Computed values

tetragonal calcium actinium molybdenum oxide (CaAcMo₂O₈) (I-4)
functional: r²SCAN+U
E_above_hull: 29 meV/atom
density: 5.74 g/cm³
formation energy with SOC: -2.734 eV per atom

tetragonal Fe(BC₄N₄)₂·2H₂O (I-42d)
functional: r²SCAN+rVV10
E_above_hull: 470 meV/atom
cohesive energy (E_coh): 5.38 eV per atom
density: 1.59 g/cm³

triclinic C₁₀H₁₀Cl₁₀Cu₃N₂ (P-1)
functional: r²SCAN+rVV10
E_above_hull: 162 meV/atom
cohesive energy (E_coh): 4.23 eV per atom
density: 2.32 g/cm³

monoclinic Br4 Ga2 I4 Mn1 (C2/m)
functional: r²SCAN+U+rVV10
E_above_hull: 13 meV/atom
density: 4.33 g/cm³
formation energy with SOC: -0.807 eV per atom

orthorhombic As1 B1 Ba3 S7 (Pnma)
functional: r²SCAN+rVV10
E_above_hull: 2 meV/atom
cohesive energy (E_coh): 4.62 eV per atom
density: 3.84 g/cm³

triclinic C₁₁H₉BrN₂O₂ (P-1)
functional: r²SCAN+rVV10
E_above_hull: 278 meV/atom
cohesive energy (E_coh): 5.06 eV per atom
density: 1.79 g/cm³

K2ThSi3O9 (P63/m)
functional: r²SCAN
E_above_hull: 0.0 meV/atom
cohesive energy (E_coh): 6.26 eV per atom
density: 3.80 g/cm³
formation energy with SOC: -3.110 eV per atom

triclinic sodium copper zirconium chloride (NaCu₂ZrCl₈) (P-1)
functional: r²SCAN+rVV10
E_above_hull: 26 meV/atom
cohesive energy (E_coh): 3.71 eV per atom
density: 3.05 g/cm³

Co2AgZn3 (Cmmm)
functional: r²SCAN
E_above_hull: 100 meV/atom
cohesive energy (E_coh): 2.75 eV per atom
density: 8.78 g/cm³

Ca(NH3BH3)2(BH4)2 (Aea2)
functional: r²SCAN+rVV10
E_above_hull: 21 meV/atom
cohesive energy (E_coh): 3.46 eV per atom
density: 1.04 g/cm³

monoclinic zirconium trisulfide (P2₁/m)
functional: r²SCAN+rVV10
E_above_hull: 0.0 meV/atom
cohesive energy (E_coh): 5.24 eV per atom
density: 3.72 g/cm³
measured: density = 3.66 g/cm³ (monoclinic, 298 K)

hexagonal lanthanum cerium bromide (LaCeBr₆) (P-6)
functional: r²SCAN+U
E_above_hull: 0.0 meV/atom
density: 4.98 g/cm³